Computed values

At the r²SCAN level, La4Ge2Bi in I-42d shows a quadrupole coupling size (Ge) of 24.7 MHz, a highest NQR line (Ge) of 3.84 MHz, a field gradient Vzz (Bi) of 15.7 ×10²¹ V/m², a field gradient's asymmetry (Bi) of 0.00, a quadrupole coupling size (Bi) of 161 MHz and a highest NQR line (Bi) of 26.8 MHz. According to r2SCAN + spin-orbit coupling, conduction-band electrons in WC-type NbN (remark: The undoped crystal's own electrons and holes change the coefficient by 10 μV/K or more up to 10²¹ per cm³ at 300 K, up to 10²¹ at 600 K and up to 10²¹ at 900 K, and the second set's often at heavier doping and lower temperature too. Those values, of which some even have their sign reversed, hang on the overlap, and on giving electrons and holes the same relaxation time. r2SCAN can close a real gap. HSE06 gives these bands no gap) has a Seebeck coefficient at 600 K (doping 1e+18 per cm³) of 49 μV/K, a Seebeck coefficient at 600 K (doping 1e+19 per cm³) of 49 μV/K, a Seebeck coefficient at 600 K (doping 1e+20 per cm³) of 43 μV/K and a Seebeck coefficient at 600 K (doping 1e+21 per cm³) of -29 μV/K. According to r2SCAN+rVV10, C6H10N8O12Sr in C2/c has a field gradient Vzz (Sr) of 5.72 ×10²¹ V/m², a field gradient's asymmetry (Sr) of 0.18, a quadrupole coupling size (Sr) of 42.2 MHz and a highest NQR line (Sr) of 7.01 MHz. At the r2SCAN+U level, Tl4Ni7(PO4)6 in Cm shows a distance to the next valence band of its spin of 0.01 eV. According to r²SCAN, La3Ni7Ga2 in R-3m has a volume of 16.0 Å³ per atom. According to r²SCAN, Pt substituting for Ni at the type-A NiSi2(111)/Si(111) interface (1.95×10¹⁴ per cm²) (remark: an idealized interface; this method failed its lab check) has an electron barrier of 0.51 eV and a hole barrier of 0.27 eV. At the r²SCAN level, Cu5Sn in F-43m shows a calculated band gap with spin-orbit coupling of 0.00 eV. As measured, Cu5Sn (phase not stated) has a band gap of 0 eV (metallic, no gap). According to r2SCAN+U, AgMgNiF6 in C2/c has a mean on site force constant (Ag) of 181 N/m, a mean on site force constant (Mg) of 192 N/m, a mean on site force constant (Ni) of 259 N/m and a mean on site force constant (F) of 112 N/m.